When MgRhH (P4/mmm) is calculated with PBEsol, the bulk resistivity at room temperature is 4.8 micro-ohm cm.

When cesium auride (Pm-3m) ((110) plane strained biaxially by +1.2%) is calculated with TASK, the direction-averaged hole mass mh (harmonic mean) is 0.261 m0.

When MnCo7 (R-3m) is calculated with r²SCAN, the crystal density is 8.75 g/cm3, the crystal binding energy relative to isolated atoms is 4.50 eV atom⁻¹ and the DOS(EF) is 0.82 per eV per atom.

When CrVO4-type indium(III) phosphate is calculated with HSE06, the calculated band gap is 4.46 eV. When it is measured, the band gap is 4.5 eV (orthorhombic).